W₂CrFe (Fm3̄m) was studied in DFT-LDA, where its unit cell volume equals 207.6 Å³, its number of formula units Z equals 4 and its volume per atom equals 12.97 Å³.

Within DFT-LDA, MoTiSi₂ (R3̄m) is found to have a volume of the conventional unit cell (hexagonal axes, Z = 3) of 182.8 Å³.

Within DFT (PBE), Ta₂AsP (Imm2) is found to have a unit-cell volume of 134.0 Å³ and a number of formula units Z of 2.

Within DFT (PBEsol), La₂PdSn (P4/mmm) is found to have a unit-cell volume (Z = 1) of 103.7 Å³.